Formula; Symmetry; System; Functional; MLIP harmonic CV(298 K) [J/(mol K)]; experimental value
In24MoAs7Te24; Cm; element: Mo; a learned potential, harmonic, at constant volume, without any electrons' part, on a structure that the potential relaxed and DFT didn't; 1350; -
Al2 Hf1; #194; -; a learned potential, harmonic, at constant volume, without any electrons' part, on a structure that the potential relaxed and DFT didn't; 66.9; -
Ga4 O5; #12; -; PET-MAD, harmonic, at constant volume, on a structure that the potential relaxed and DFT didn't; 170.1; -
fluorite cadmium difluoride (CdF2); #225; -; a learned potential, harmonic, at constant volume, without any electrons' part, on a structure that the potential relaxed and DFT didn't; 66.6; heat capacity 66 J/(mol K) (298 K)
CaIr2O5; P42/mnm; -; PET-OMat, harmonic, at constant volume, on a structure that the potential relaxed and DFT didn't; 152.0; -
K2Mg3S4; P2/c; element: K; a learned potential, harmonic, at constant volume, without any electrons' part, on a structure that the potential relaxed and DFT didn't; 202.5; -
Hf3 Ir1; #121; -; a learned potential, harmonic, at constant volume, without any electrons' part, on a structure that the potential relaxed and DFT didn't; 97.6; -
As16 Cd13 Mg4 Sr7; #156; element: Mg; a learned potential, harmonic, at constant volume, without any electrons' part, on a structure that the potential relaxed and DFT didn't; 960; -
Hf5Nb3; Immm; -; a learned potential, harmonic, at constant volume, without any electrons' part, on a structure that the potential relaxed and DFT didn't; 194.4; -
Hf3 Mn1 O32 Sr24; #221; -; a learned potential, harmonic, at constant volume, without any electrons' part, on a structure that the potential relaxed and DFT didn't; 1284; -
Au13 Ba1; #226; element: Ba; a learned potential, harmonic, at constant volume, on a structure that the potential relaxed and DFT didn't; 343; -
calcium scandium oxide (CaSc2O4); #63; -; a learned potential, harmonic, at constant volume, on a structure that the potential relaxed and DFT didn't; 133.7; -
Ge1 Ni1 O5 Pt1; #2; -; PET-OMat, harmonic, at constant volume, on a structure that the potential relaxed and DFT didn't; 148.0; -
gold (Au); #165; -; a learned potential, harmonic, at constant volume, on a structure that the potential relaxed and DFT didn't; 24.4; Au (Fm-3m): heat capacity 25.4 J/(mol K) (293 K)
C8 Na5 S2; #44; -; a learned potential, harmonic, at constant volume, on a structure that the potential relaxed and DFT didn't; 237; -
Au1 Ge2 Rh1 S6; #7; -; PET-MAD, harmonic, at constant volume, on a structure that the potential relaxed and DFT didn't; 220; -
Mg1 Sb2 Si1 Te6; #147; -; PET-MAD, harmonic, at constant volume, on a structure that the potential relaxed and DFT didn't; 239; -
Cu1 O6 Sc2 Te1; #14; -; PET-OMat, harmonic, at constant volume, on a structure that the potential relaxed and DFT didn't; 199; -
CuAl2SiTe6; C2; -; PET-MAD, harmonic, at constant volume, on a structure that the potential relaxed and DFT didn't; 233; -
FeCd11As24; C222; -; a learned potential, harmonic, at constant volume, without any electrons' part, on a structure that the potential relaxed and DFT didn't; 853; -
Ba3 In2 O4 Y1; #113; -; a learned potential, harmonic, at constant volume, without any electrons' part, on a structure that the potential relaxed and DFT didn't; 226; -
Ba1 Se2 Sr3 Te2; #166; -; a learned potential, harmonic, at constant volume, without any electrons' part, on a structure that the potential relaxed and DFT didn't; 195.2; -
Al1 C3 N1 Si3; #6; -; a learned potential, harmonic, at constant volume, without any electrons' part, on a structure that the potential relaxed and DFT didn't; 108.8; -
Te7 Ti3; #12; -; PET-MAD, harmonic, at constant volume, on a structure that the potential relaxed and DFT didn't; 241; -
Hf2 O5 Zn1; #62; -; PET-MAD, harmonic, at constant volume, on a structure that the potential relaxed and DFT didn't; 152.8; -
InTi4N5; R-3m; -; PET-MAD, harmonic, at constant volume, on a structure that the potential relaxed and DFT didn't; 188; -
Sc9Ta3Mo8Ge4Si12; Pm; element: Ge; a learned potential, harmonic, at constant volume, on a structure that the potential relaxed and DFT didn't; 788; -
Fe1 O11 Ta4; #20; element: Fe; a learned potential, harmonic, at constant volume, on a structure that the potential relaxed and DFT didn't; 298; -
CuZr2N3; R-3m; -; PET-MAD, harmonic, at constant volume, on a structure that the potential relaxed and DFT didn't; 114.6; -
Ru2AgP3; Pm; -; PET-MAD, harmonic, at constant volume, on a structure that the potential relaxed and DFT didn't; 132.0; -
Ag1 Cu1 Hg1 S4 Sn1; #82; -; a learned potential, harmonic, at constant volume, on a structure that the potential relaxed and DFT didn't; 183.2; -
Sr2FeAuS4; Pmc21; -; PET-OMat, harmonic, at constant volume, on a structure that the potential relaxed and DFT didn't; 187.2; -